Compound & Space group & Method & Result \\
\hline
KTl$_{2}$V$_{3}$F$_{12}$ & R$\bar{3}$m, no. 166 & r2SCAN+U & effective density of states in the valence band at 300 K 2.7e+20 cm^-3; spacing between the uppermost valence band and the next one of like spin 0.20 eV; energy distance to the opposite-spin VBM 2.27 eV \\
SrCrNpO$_{6}$ & P$\bar{3}$1c, no. 163 & r2SCAN & effective density of states in the valence band at 300 K 5.2e+19 cm^-3; spacing between the uppermost valence band and the next one of like spin 0.03 eV; energy distance to the opposite-spin VBM 1.07 eV \\
Ti$_{2}$FePdBi$_{2}$ & I$\bar{4}$2d, no. 122 & r2SCAN & effective density of states in the valence band at 300 K 9.9e+19 cm^-3; spacing between the uppermost valence band and the next one of like spin 0.00 eV; energy distance to the opposite-spin VBM 0.06 eV \\
K$_{2}$Co$_{3}$S$_{4}$ & Fmmm, no. 69 & r2SCAN & effective density of states in the valence band at 300 K 5.2e+20 cm^-3; spacing between the uppermost valence band and the next one of like spin 0.00 eV; energy distance to the opposite-spin VBM 0.19 eV \\
CuOs$_{2}$F$_{12}$ & P$\bar{1}$, no. 2 & r2SCAN+rVV10 & effective density of states in the valence band at 300 K 1.2e+21 cm^-3; spacing between the uppermost valence band and the next one of like spin 0.00 eV \\
AuRhF$_{5}$ & C2/c, no. 15 & r2SCAN & effective density of states in the valence band at 300 K 6.5e+19 cm^-3; spacing between the uppermost valence band and the next one of like spin 0.12 eV; energy distance to the opposite-spin VBM 0.07 eV \\
CaYbBr$_{4}$ & C2/m, no. 12 & r2SCAN+rVV10 & effective density of states in the valence band at 300 K 6.1e+21 cm^-3; energy separation ΔE to the next valence band 0.00 eV \\
KGdTe$_{2}$O$_{8}$ & Cmcm, no. 63 & r2SCAN & effective density of states in the valence band at 300 K 8e+19 cm^-3; spacing between the uppermost valence band and the next one of like spin 0.00 eV; energy distance to the opposite-spin VBM 0.04 eV \\
MnSnGeO6 & P42nm & r2SCAN+U & effective density of states in the valence band at 300 K 2.4e+19 cm^-3; spacing between the uppermost valence band and the next one of like spin 0.39 eV; energy distance to the opposite-spin VBM 0.11 eV \\
SrNiOsO6 & P312 & r2SCAN+U & effective density of states in the valence band at 300 K 1.4e+20 cm^-3; spacing between the uppermost valence band and the next one of like spin 0.00 eV; energy distance to the opposite-spin VBM 0.46 eV \\
BaMn2(PO4)2 & C2 & r2SCAN+U & effective density of states in the valence band at 300 K 2.3e+20 cm^-3; spacing between the uppermost valence band and the next one of like spin 0.02 eV; energy distance to the opposite-spin VBM 0.12 eV \\
Ca$_{2}$MgCr$_{2}$O$_{8}$·2H$_{2}$O & P$\bar{1}$, no. 2 & r2SCAN+U & effective density of states in the valence band at 300 K 4e+20 cm^-3; spacing between the uppermost valence band and the next one of like spin 0.00 eV; energy distance to the opposite-spin VBM 2.18 eV \\
Na₃Ac₃US₈ & R3̄m & r2SCAN+rVV10 & effective density of states in the valence band at 300 K 1.1e+20 cm^-3; spacing between the uppermost valence band and the next one of like spin 0.29 eV; energy distance to the opposite-spin VBM 1.67 eV \\
LiPdH$_{2}$F$_{8}$ & P$\bar{1}$, no. 2 & r2SCAN+rVV10 & effective density of states in the valence band at 300 K 8.3e+20 cm^-3; spacing between the uppermost valence band and the next one of like spin 0.23 eV; energy distance to the opposite-spin VBM 0.21 eV \\
Fe$_{6}$O$_{7}$F$_{5}$ & C2, no. 5 & r2SCAN+U & effective density of states in the valence band at 300 K 5.9e+19 cm^-3; spacing between the uppermost valence band and the next one of like spin 0.15 eV; energy distance to the opposite-spin VBM 0.15 eV \\
dichromium trisulfide & R$\bar{3}$c, no. 167 & r2SCAN & effective density of states in the valence band at 300 K 1e+19 cm^-3; spacing between the uppermost valence band and the next one of like spin 0.25 eV; energy distance to the opposite-spin VBM 0.34 eV \\
CrTeBr & P3m1, no. 156 & r2SCAN+rVV10 & effective density of states in the valence band at 300 K 3.5e+19 cm^-3; spacing between the uppermost valence band and the next one of like spin 0.00 eV; energy distance to the opposite-spin VBM 0.47 eV \\
NpF5 & C2/c & r2SCAN+rVV10 & effective density of states in the valence band at 300 K 8.6e+20 cm^-3; spacing between the uppermost valence band and the next one of like spin 0.00 eV; energy distance to the opposite-spin VBM 2.40 eV \\
GdMo$_{16}$O$_{44}$ & P1, no. 1 & r2SCAN+U & effective density of states in the valence band at 300 K 1.8e+20 cm^-3; spacing between the uppermost valence band and the next one of like spin 0.40 eV; energy distance to the opposite-spin VBM 0.56 eV \\
Rb$_{2}$VBr$_{6}$ & Immm, no. 71 & r2SCAN+U+rVV10 & effective density of states in the valence band at 300 K 1.2e+20 cm^-3; spacing between the uppermost valence band and the next one of like spin 0.00 eV; energy distance to the opposite-spin VBM 0.02 eV \\
KIr(HF$_{2}$)F$_{4}$ & P1, no. 1 & r2SCAN & effective density of states in the valence band at 300 K 1.6e+21 cm^-3; spacing between the uppermost valence band and the next one of like spin 0.08 eV; energy distance to the opposite-spin VBM 0.23 eV \\
Tl$_{2}$MnPa$_{2}$S$_{6}$ & C2/m, no. 12 & r2SCAN+rVV10 & effective density of states in the valence band at 300 K 2.7e+20 cm^-3; spacing between the uppermost valence band and the next one of like spin 0.20 eV; energy distance to the opposite-spin VBM 1.56 eV \\
ZnMnFe$_{4}$O$_{8}$ & F$\bar{4}$3m, no. 216 & r2SCAN+U & effective density of states in the valence band at 300 K 1.1e+20 cm^-3; spacing between the uppermost valence band and the next one of like spin 0.00 eV; energy distance to the opposite-spin VBM 0.39 eV \\
Fr$_{2}$Cu$_{3}$SnF$_{12}$ & R$\bar{3}$m, no. 166 & r2SCAN & effective density of states in the valence band at 300 K 2e+20 cm^-3; spacing between the uppermost valence band and the next one of like spin 0.13 eV; energy distance to the opposite-spin VBM 0.08 eV \\